First-principles data

Formula; Symmetry; System; Functional; Median mean free path (MFP) of heat-conducting phonons [nm]; Median group velocity of heat-carrying phonons [km/s]; Median lifetime of heat-carrying phonons [ps]
gadolinium yttrium vanadium oxide GdYV2O8; I-4m2; temperature: 300 K; r²SCAN; 33; 3.2; 9.6
barium samarium sulfide BaSm2S4; Pnma; temperature: 600 K; r²SCAN+rVV10; 15; 2.2; 6.9
CaZn2TeO6; R3; temperature: 300 K; r²SCAN; 15; 2.7; 5.3
Si (elemental silicon); C2/m; temperature: 600 K; r²SCAN; 120; 4.3; 25
BaGa2Te2S2; Cccm; temperature: 600 K; r²SCAN+rVV10; 5.9; 1.6; 3.6
calcium ferrite-type MgAl2O4; Pnma; at 300 K; r²SCAN; 11; 4.9; 2.3
Ba2FeNbO6 (BFN); P63/mmc; temperature: 600 K; r²SCAN+U; 14; 3.0; 3.5
LiBa2GaS4; P21/m; at 300 K; r²SCAN+rVV10; 7.8; 2.1; 3.6
ScInS3; Cmc21; at 600 K; r²SCAN+rVV10; 25; 2.2; 8.0
lanthanum yttrium sulfide LaY3S6; P21/m; temperature: 300 K; r²SCAN; 37; 2.6; 14
zinc aluminum sulfide ZnAl4S7; Pmn21; temperature: 300 K; r²SCAN+rVV10; 60; 2.5; 21
barium strontium magnesium telluride BaSrMgTe3; Pnma; temperature: 300 K; r²SCAN+rVV10; 13; 1.6; 7.5
samarium uranium sulfide Sm2US5; Pnma; temperature: 300 K; r²SCAN; 41; 2.3; 15
potassium zinc phosphide KZnP; P63/mmc; temperature: 600 K; r²SCAN; 9.1; 2.6; 3.8
NiNb2O6 (nickel(II) niobate); Pbcn; temperature: 600 K; r²SCAN+U; 17; 3.2; 4.0
Cu3PSe4 (copper selenophosphate); Pmn21; temperature: 300 K; r²SCAN; 110; 2.2; 42
Ba2GeS3F2; Pnma; temperature: 300 K; r²SCAN; 46; 2.2; 16
SbAs2P; Pm; temperature: 600 K; r²SCAN+rVV10; 12; 1.8; 6.2
BiAl2Se4; P4/nnc; at 300 K; r²SCAN+rVV10; 61; 1.8; 43
lithium chromium bromide LiCrBr4; P2/m; temperature: 300 K; r²SCAN+U+rVV10; 15; 1.8; 7.3
SrZnAs2O7; P21/c; temperature: 600 K; r²SCAN; 12; 2.4; 3.7
CuAl5Se8; C2; at 300 K; r²SCAN; 130; 2.5; 47
CaSiP2; P41212; temperature: 300 K; r²SCAN; 29; 3.1; 9.2
CrP2Se6; R3; temperature: 300 K; r²SCAN+rVV10; 45; 1.9; 19